{"formula": "(010) Bi4KPtRh3Sr surface", "sg": "No. 6", "xc": "r²SCAN+rVV10", "γ_surf [J m-2]": 0.77}
{"formula": "TiSb deposited on GaN (000-1)", "xc": "r²SCAN with HSE06 band edges", "remark": "this method failed its lab check", "Schottky barrier Φ_n [eV]": 0.17, "Schottky barrier Φ_p [eV]": 2.98}
{"formula": "cubic RuGe (100) covered by hexagonal NiSb (0001)", "xc": "r²SCAN+rVV10", "shortest nearest-neighbor distance across the interface [Å]": 2.27, "dipole potential step across the interface [eV]": -0.14}
{"formula": "Ca2MnO6Rh", "sg": "No. 11", "xc": "r²SCAN+U", "μ_Mn [Bohr magnetons]": 2.76, "μ_Rh [Bohr magnetons]": -0.50}
{"formula": "C18H6Ca3O12", "sg": "R-3", "xc": "r²SCAN and r²SCAN+rVV10", "highest longitudinal-optic (LO) polar mode frequency [1/cm]": 3173}
{"formula": "BaYAgSeS2", "sg": "Cmcm", "xc": "r²SCAN with spin–orbit coupling", "VB spin splitting [meV]": 0.00, "linear-in-k valence-band spin-splitting parameter [eV Å]": 0.00, "conduction band spin-splitting energy [meV]": 0.00, "spin-splitting parameter α of the conduction band [eV Å]": 0.00}
{"formula": "BaS2O7", "sg": "P-1", "case": "(01-1) surface, ending in O over S and 2 O", "xc": "r2SCAN meta-GGA", "out-of-plane displacement of outer oxygen atoms (positive away from the slab centre) [Å]": -0.01}
{"formula": "Cl4Fr2Ni", "sg": "No. 139", "xc": "r²SCAN+U+rVV10", "energy above the convex hull [meV per atom]": 41, "ρ_calc [g/cm^3]": 5.06, "formation energy with SOC [eV per atom]": -1.723}
{"formula": "RbSn", "sg": "No. 142", "xc": "r²SCAN shifted to the HSE06 gap", "computed offset of the absorption onset above the band gap [eV]": 0.25, "direct absorption edge (α = 10 μm⁻¹) [eV]": 1.76, "optical absorption coefficient for vertical transitions at a wavelength of 589 nm [per μm]": 38, "ideal solar conversion efficiency of a 0.5 micron thick PV cell without phonon-assisted absorption [%]": 27.3}
{"formula": "Ga2Hf5N3", "sg": "No. 166", "xc": "r2SCAN meta-GGA", "shear modulus G [GPa]": 122, "modulus of elasticity in tension [GPa]": 300, "Poisson's ratio": 0.23, "ρ_calc [g/cm^3]": 12.2, "inverse volume compressibility [GPa]": 186, "universal anisotropy index (5G_V/G_R + K_V/K_R − 6)": 0.09}
{"formula": "LaMnNiSi2", "sg": "No. 119", "xc": "r2SCAN meta-GGA", "shear modulus G [GPa]": 67.6, "modulus of elasticity in tension [GPa]": 168, "Poisson's ratio": 0.25, "ρ_calc [g/cm^3]": 5.92, "inverse volume compressibility [GPa]": 110, "universal anisotropy index (5G_V/G_R + K_V/K_R − 6)": 0.18}
{"formula": "Ga4Sb2SeSn", "sg": "No. 121", "xc": "r²SCAN+rVV10", "energy above the convex hull [meV per atom]": 47, "cohesive energy of the solid [eV per atom]": 3.21, "ρ_calc [g/cm^3]": 5.44, "formation energy with SOC [eV per atom]": -0.225}
{"formula": "Br4NpO", "sg": "No. 87", "xc": "r²SCAN+rVV10", "computed bandgap [eV]": 1.08}
{"formula": "Ca2O3Zn", "sg": "No. 36", "xc": "DD-RSH-CAM with spin-orbit coupling", "computed bandgap [eV]": 5.79}
{"formula": "In2Te3", "sg": "No. 12", "xc": "r²SCAN+rVV10", "elastic modulus c11 [GPa]": 67.6, "elastic modulus c12 [GPa]": 15.1, "elastic modulus c13 [GPa]": 18.2, "elastic modulus c22 [GPa]": 49.2, "elastic modulus c23 [GPa]": 14.1, "elastic modulus c33 [GPa]": 56.9}
{"formula": "Cu2InBS4", "sg": "I-4", "xc": "r2SCAN meta-GGA", "per-atom electron population of the occupied Cu(3d) states": 9.8, "occupied Cu 3d band centre relative to the VBM [eV]": -1.76, "per-atom electron population of the occupied In(5s) states": 1.0, "occupied In 5s band centre relative to the VBM [eV]": -7.27, "per-atom electron population of the occupied In(5p) states": 1.6, "per-atom electron population of the occupied B(2p) states": 2.3}